Computed values

We ran r²SCAN+rVV10 shifted to the HSE06 gap on C₅H₄N₄S (Ibam) and found that its direct absorption onset at α = 1 μm⁻¹ is 3.25 eV, its computed onset–gap separation (E_onset − E_gap) is 0.15 eV, its direct absorption onset at α = 10 μm⁻¹ is 3.32 eV, its α_direct at λ = 589 nm is 0.00 per μm and its limiting efficiency of a 0.5-micrometre-thick solar cell based on the direct absorption spectrum is 2.5 %.

When Ra₃Si₆O₁₂N₂ (P3̄) is calculated with r²SCAN shifted to the HSE06 gap, the direct absorption onset at α = 1 μm⁻¹ is 6.87 eV, the computed onset–gap separation (E_onset − E_gap) is 0.85 eV, the direct absorption onset at α = 10 μm⁻¹ is 8.11 eV, the α_direct at λ = 589 nm is 0.00 per μm and the limiting efficiency of a 0.5-micrometre-thick solar cell based on the direct absorption spectrum is 0.0 %.

We ran r²SCAN shifted to the HSE06 gap on Na₂Cu(CO₃)(SO₄) (P2₁/m) and found that its direct absorption onset at α = 1 μm⁻¹ is 4.15 eV, its computed onset–gap separation (E_onset − E_gap) is 0.47 eV, its direct absorption onset at α = 10 μm⁻¹ is 5.33 eV, its α_direct at λ = 589 nm is 0.00 per μm and its limiting efficiency of a 0.5-micrometre-thick solar cell based on the direct absorption spectrum is 0.0 %.

We ran r²SCAN+rVV10 shifted to the HSE06 gap on RbKAl₂Br₈ (R3̄) and found that its direct absorption onset at α = 1 μm⁻¹ is 5.84 eV, its computed onset–gap separation (E_onset − E_gap) is 0.20 eV, its direct absorption onset at α = 10 μm⁻¹ is 6.52 eV, its α_direct at λ = 589 nm is 0.00 per μm and its limiting efficiency of a 0.5-micrometre-thick solar cell based on the direct absorption spectrum is 0.0 %.

When Na(CH₄ON₂)Cl·H₂O (C2) is calculated with r²SCAN+rVV10 shifted to the HSE06 gap, the direct absorption onset at α = 1 μm⁻¹ is 7.13 eV, the computed onset–gap separation (E_onset − E_gap) is 0.57 eV, the direct absorption onset at α = 10 μm⁻¹ is 7.52 eV, the α_direct at λ = 589 nm is 0.00 per μm and the limiting efficiency of a 0.5-micrometre-thick solar cell based on the direct absorption spectrum is 0.0 %.

We ran r²SCAN shifted to the HSE06 gap on Na₂S₅ (Pnma) and found that its direct absorption onset at α = 1 μm⁻¹ is 2.91 eV, its computed onset–gap separation (E_onset − E_gap) is 0.11 eV, its direct absorption onset at α = 10 μm⁻¹ is 3.38 eV, its α_direct at λ = 589 nm is 0.00 per μm and its limiting efficiency of a 0.5-micrometre-thick solar cell based on the direct absorption spectrum is 5.8 %.

When Sr₄CdF₁₀ (I4/m) is calculated with r²SCAN shifted to the HSE06 gap, the direct absorption onset at α = 1 μm⁻¹ is 7.86 eV, the computed onset–gap separation (E_onset − E_gap) is 0.33 eV, the direct absorption onset at α = 10 μm⁻¹ is 8.20 eV, the α_direct at λ = 589 nm is 0.00 per μm and the limiting efficiency of a 0.5-micrometre-thick solar cell based on the direct absorption spectrum is 0.0 %.

We ran r²SCAN+U shifted to the HSE06 gap on Ca2FeTaO6 (P21/m) and found that its direct absorption onset at α = 1 μm⁻¹ is 3.78 eV, its computed onset–gap separation (E_onset − E_gap) is 0.34 eV, its α_direct at λ = 589 nm is 0.00 per μm and its limiting efficiency of a 0.5-micrometre-thick solar cell based on the direct absorption spectrum is 0.5 %.